Ru2Lu5O12 [No. 12] by r²SCAN => highest phonon frequency 834 cm-1, mean phonon frequency 342 cm-1, Debye temperature of the mean phonon frequency 656 K, widest phonon gap 19 cm-1, zero point energy 63.6 meV/atom, isochoric specific heat at 298 K 0.291 J/(g K)
Hf6CoBi2 [P-62m] by r²SCAN => highest phonon frequency 212 cm-1, mean phonon frequency 116 cm-1, Debye temperature of the mean phonon frequency 222 K, widest phonon gap 0 cm-1, zero point energy 21.5 meV/atom, isochoric specific heat at 298 K 0.141 J/(g K)
TiCrAsO6 [No. 163] by r2SCAN+U => highest phonon frequency 761 cm-1, mean phonon frequency 431 cm-1, Debye temperature of the mean phonon frequency 827 K, widest phonon gap 0 cm-1, zero point energy 80.2 meV/atom, isochoric specific heat at 298 K 0.577 J/(g K)
TeOF2 [No. 4] by r2SCAN+rVV10 => highest phonon frequency 821 cm-1, highest longitudinal phonon frequency at gamma 819 cm-1, mean phonon frequency 297 cm-1, Debye temperature of the mean phonon frequency 570 K, widest phonon gap 79 cm-1, zero point energy 55.2 meV/atom
β1-ZnNi by r²SCAN => highest phonon frequency 278 cm-1, mean phonon frequency 183 cm-1, Debye temperature of the mean phonon frequency 352 K, widest phonon gap 0 cm-1, zero point energy 34.1 meV/atom, isochoric specific heat at 298 K 0.375 J/(g K)
MnCoNiF6 [No. 102] by r2SCAN+U => highest phonon frequency 522 cm-1, highest longitudinal phonon frequency at gamma 521 cm-1, mean phonon frequency 267 cm-1, Debye temperature of the mean phonon frequency 512 K, widest phonon gap 0 cm-1, zero point energy 49.7 meV/atom
Ti2C [No. 227] by r²SCAN => highest phonon frequency 721 cm-1, mean phonon frequency 379 cm-1, Debye temperature of the mean phonon frequency 728 K, widest phonon gap 213 cm-1, zero point energy 70.6 meV/atom, isochoric specific heat at 298 K 0.520 J/(g K)
pyrite-type OsSe2 by r²SCAN (remark: may be too low, without LO-TO splitting) => highest phonon frequency 280 cm-1
Zn(OH)2 [P212121] by r²SCAN => highest phonon frequency 3418 cm-1, highest longitudinal phonon frequency at gamma 3418 cm-1, mean phonon frequency 887 cm-1, Debye temperature of the mean phonon frequency 1702 K, widest phonon gap 2073 cm-1, zero point energy 165.0 meV/atom
ordered TiGe1.5Si0.5 [No. 20] by r²SCAN => highest phonon frequency 361 cm-1, mean phonon frequency 207 cm-1, Debye temperature of the mean phonon frequency 397 K, widest phonon gap 17 cm-1, zero point energy 38.5 meV/atom, isochoric specific heat at 298 K 0.400 J/(g K)
MnAg2F6 [No. 147] by r2SCAN+U => highest phonon frequency 648 cm-1, highest longitudinal phonon frequency at gamma 618 cm-1, mean phonon frequency 253 cm-1, Debye temperature of the mean phonon frequency 485 K, widest phonon gap 123 cm-1, zero point energy 47.0 meV/atom
SrTlPS4 [No. 62] by r2SCAN+rVV10 => highest phonon frequency 590 cm-1, highest longitudinal phonon frequency at gamma 590 cm-1, mean phonon frequency 210 cm-1, Debye temperature of the mean phonon frequency 403 K, widest phonon gap 114 cm-1, zero point energy 39.0 meV/atom
ilmenite-type TiCdO3 by r²SCAN => highest phonon frequency 748 cm-1, highest longitudinal phonon frequency at gamma 743 cm-1, mean phonon frequency 342 cm-1, Debye temperature of the mean phonon frequency 657 K, widest phonon gap 0 cm-1, zero point energy 63.7 meV/atom
SrOHCl [No. 186] by r²SCAN => highest phonon frequency 3769 cm-1, mean phonon frequency 555 cm-1, Debye temperature of the mean phonon frequency 1064 K, widest phonon gap 3087 cm-1, zero point energy 103.1 meV/atom, isochoric specific heat at 298 K 0.552 J/(g K)
MoWBa2O8 [No. 82] by r²SCAN => highest phonon frequency 940 cm-1, mean phonon frequency 341 cm-1, Debye temperature of the mean phonon frequency 655 K, widest phonon gap 410 cm-1, zero point energy 63.5 meV/atom, isochoric specific heat at 298 K 0.339 J/(g K)
WO2F2 [No. 63] by r2SCAN+rVV10 => highest phonon frequency 1076 cm-1, highest longitudinal phonon frequency at gamma 1005 cm-1, mean phonon frequency 380 cm-1, Debye temperature of the mean phonon frequency 730 K, widest phonon gap 199 cm-1, zero point energy 70.7 meV/atom